DFT (r2SCAN) predicts that Fe7Ni3 in C2/m (+1% [001] uniaxial strain) has a total magnetic moment per atom of 2.11 μ_B/atom. When unstrained Fe0.7Ni0.3 (alloy, fcc, Fm-3m) is measured, the saturation moment per atom is 1.16 μB (powder, 5 K, 5 μm single-crystal particles, magnetization curve extrapolation).
DFT (PBEsol) predicts that Chevrel-phase Mo6NdSe8 (remark: 4f moments left out) has a total magnetic moment per atom of 0.00 μ_B/atom.